At the r2SCAN+rVV10 level, Br2CeCl2 (P2/c, #13) shows an effective mass of holes in the [101] direction of 2.5 mₑ, an effective mass of holes in the b direction of 4.5 mₑ and an effective mass of holes in the [10−1] direction of 16 mₑ.
At the r2SCAN+rVV10 level, K5CuAs2 (R-3m) shows a ΔEf of -0.46 eV atom⁻¹.